Cmcm ZrSi(010) on R-3m Sb(0001) | r²SCAN+rVV10 | interfacial work of separation: 0.90 J/m2 | shortest interfacial contact distance: 2.70 angstrom | work function of the film minus that of the substrate: 0.28 eV
MnGa2TeO8 [Cmmm], 600 K | r²SCAN+U | median group speed of heat-carrying modes in the direction of best heat conduction: 3.7 km s⁻¹ | median τ of heat-carrying phonons along the κ_max direction: 4.1 ps
V3Cr [P4/mmm] | HISS | density of states N(E) averaged over approximately E_F ± 0.4 eV: 0.843 states/eV per atom
barium aluminum borate difluoride (BaAl(BO3)F2) [P-62c], F-site vacancy | r²SCAN with HSE06 band edges (remark: further charges may be stable) | photoluminescence linewidth at 300 K for recombination of a valence-band hole with the defect in charge state 0: 0.88 eV